With r2SCAN, we obtain for CrMn2Na3S6 (C2/m) a Vzz(Mn) of 1.50 ×10²¹ V/m², an asymmetry parameter of the electric field gradient at Mn of 0.77, a magnitude of e²qQ/h at the Mn site of 12.0 MHz, a frequency of the uppermost Mn NQR line of 3.30 MHz, a Vzz(Cr) of 3.45 ×10²¹ V/m² and an asymmetry parameter of the electric field gradient at Cr of 0.47.
With r2SCAN, we obtain for HLi4N (I41/a) a Vzz(Li) of -0.42 ×10²¹ V/m², an asymmetry parameter of the electric field gradient at Li of 0.84, a magnitude of e²qQ/h at the Li site of 0.410 MHz, a frequency of the uppermost Li NQR line of 0.228 MHz, a Vzz(N) of -0.98 ×10²¹ V/m² and an asymmetry parameter of the electric field gradient at N of 0.00.